Calculated properties

* SrSnTeO₆ (space group P312): GGA-PBEsol formation energy per atom -1.90 eV/atom
* C18H20MnN4O8 (space group P-1): r²SCAN+rVV10 carbon 2p occupation number per atom 2.4, mean energy of the filled carbon 2p states measured from the valence band edge -6.75 eV, oxygen 2p occupation number per atom 4.8, mean energy of the filled oxygen 2p states measured from the valence band edge -5.22 eV
* CaTa2O3(PO4)2 (space group C2/c): r²SCAN shifted to the HSE06 gap nb(589 nm) 1.85, refractive index for 589 nm light polarised at an angle of 35° to the a-axis 1.86, refractive index (589 nm, 31° from c) 1.88
* amorphous silicon magnesium boron oxide (Si₀.₆₉Mg₀.₁₉B₀.₁₂O₁.₇₅): r²SCAN+rVV10 (remark: a learned potential made the glass) density 2.350 g/cc, elastic modulus 68.997 GPa, average cation coordination number 4.018, average bond distance 1.688 Å, ΔE_form -2.905 eV/atom
* In₈Te₃Se₄S (space group P3m1), neutral selenium vacancy (V_Se) (site 4 of 4), supercell size: 48 atoms: HISS+SOC theoretical widest gap in the density of states around EF 0.724 eV, theoretical energy separation between the highest filled and lowest empty states 0.724 eV
* Ag3TeI (space group R3): r²SCAN+rVV10 formation energy per atom -0.13 eV/atom
* V₄Cr (space group R3̄m): OFR2 (remark: doubtful: it includes the strain energy of another functional's geometry) formation energy per atom -0.03 eV/atom
* gamma-germanium(IV) nitride (space group Fd3̄m): r²SCAN convex hull distance ΔE_hull 108 meV per atom, crystal binding energy relative to isolated atoms 4.46 eV/atom, density 6.56 g/cc [observed: density = 6.57 g/cm³ (γ, spinel)]